DFT results

crystal & system & theory & remark & result \\
\hline
glassy aluminum-nitrogen-oxygen (42.9 at.% Al, 14.3 at.% N and 42.9 at.% O) & native N interstitial, mean value for the sites sampled & HSE06 & this method failed its lab check in oxides; a learned potential made the glass & effective correlation energy U_eff at q = 0 0.64 eV; effective correlation energy U_eff at q = -1 1.01 eV; effective correlation energy U_eff at q = -2 -0.62 eV \\
glassy hafnium-silicon-oxygen (16.7 at.% Hf, 16.7 at.% Si and 66.7 at.% O) & Fe atom occupying a Si site, mean value for the sites sampled & HSE06 & this method failed its lab check; a learned potential made the glass; only 2 of 6 sites gave a value & effective correlation energy U_eff at q = 0 1.22 eV \\
glassy scandium-oxygen (40 at.% Sc and 60 at.% O) & interstitial Cl atom, mean value for the sites sampled & HSE06 & this method failed its lab check; a learned potential made the glass & effective correlation energy U_eff at q = 0 -1.03 eV \\
glassy indium-gallium-zinc-oxygen (14.3 at.% In, 14.3 at.% Ga, 14.3 at.% Zn and 57.1 at.% O) & electrons trapped by the film itself, mean value for the sites sampled & HSE06 & this method failed its lab check; a learned potential made the glass; only 1 of 6 sites gave a value & effective correlation energy U_eff at q = -1 -0.19 eV \\
amorphous TiO2 & S on O's site, mean over sites & HSE06 & this method failed its lab check; a learned potential made the glass & effective correlation energy U_eff at q = +1 -1.43 eV; effective correlation energy U_eff at q = 0 1.74 eV \\
glassy zirconium-silicon-oxygen (16.7 at.% Zr, 16.7 at.% Si and 66.7 at.% O) & Fe atom occupying a Si site, mean value for the sites sampled & HSE06 & this method failed its lab check; a learned potential made the glass; only 2 of 6 sites gave a value & effective correlation energy U_eff at q = 0 0.63 eV; effective correlation energy U_eff at q = -2 2.14 eV \\
glassy aluminum-silicon-oxygen (25 at.% Al, 12.5 at.% Si and 62.5 at.% O) & Cr atom occupying an Al site, mean value for the sites sampled & HSE06 & this method failed its lab check; a learned potential made the glass; HSE06 spreads holes too much in silica & effective correlation energy U_eff at q = +1 1.39 eV; effective correlation energy U_eff at q = 0 2.19 eV \\
glassy silicon-oxygen (33.3 at.% Si and 66.7 at.% O) & interstitial Pt atom, mean value for the sites sampled & HSE06 & this method failed its lab check; a learned potential made the glass; HSE06 spreads holes too much in silica & effective correlation energy U_eff at q = +1 1.75 eV; effective correlation energy U_eff at q = 0 3.00 eV \\